crystal; space group; theory; result
CuAl2-type iron digermanide; -; r²SCAN; "cell volume (Z = 4) 171.8 Å³; volume per atom 14.32 Å³"
HfMgSb; Fmmm, #69; HSE06; "conventional cell volume 552.2 Å³; number of formula units Z 8"
Sn4RuMn; I4/mcm, #140; r²SCAN; cell volume (Z = 4) 498.5 Å³
Cu2La2O5; Pbam, #55; r²SCAN; "unit-cell volume (18 atoms) 223.2 Å³; volume per atom 12.40 Å³"
GaCd2LiS4; I-42m, #121; r²SCAN; "unit cell volume 363.2 Å³; number of formula units Z 2"
ZnCo2RuSc4; R-3m, #166; MACE-MPA-0 (machine-learned potential); "volume of the conventional unit cell (hexagonal axes, Z = 3) 393.7 Å³; volume per atom 16.40 Å³"
orthorhombic silicon disulfide; -; MACE-MPA-0+D3(BJ) (machine-learned potential); "volume of the unit cell 290.3 Å³; number of atoms in the cell 12"
AlY3Sc3N7; Cm, #8; GGA-PBEsol; "unit cell volume (Z = 2) 342.5 Å³; volume per atom 12.23 Å³"
ReSeTe; R3m, #160; PBE+D3(BJ); "unit cell volume (hexagonal axes, Z = 3) 191.6 Å³; volume per atom 21.29 Å³"
BiYRb2S4; P2/m, #10; vdW-DF3-opt2; "unit-cell volume 221.2 Å³; number of formula units Z 1; volume per atom 27.66 Å³"
Mo3AlB4; Pmmm; r²SCAN; conventional cell volume (Z = 1) 81.20 Å³
La2NSF; C2/m, #12; GGA-PBEsol; unit cell volume (20 atoms) 417.7 Å³
W8V2TiCsSi22N44; Pm, #6; r²SCAN; "cell volume V 1037 Å³; number of atoms in the cell 78; volume per atom 13.30 Å³"
ThCuKS3; Cmcm, #63; r2SCAN+rVV10; unit-cell volume (Z = 4) 586.1 Å³
RhFeBaP2; I-4m2, #119; r²SCAN; cell volume V (Z = 2) 196.3 Å³
In4As2PSb; I-4, #82; MACE-MPA-0 (machine-learned potential); "unit-cell volume 484.8 Å³; number of formula units Z 2"